First-principles data

Fe2CoPt in P-6m2
functional: GGA-PBEsol
volume of the conventional unit cell (4 atoms): 49.36 Å³

red lead in P42/mbc
functional: revPBE
cell volume V (28 atoms): 575.7 Å³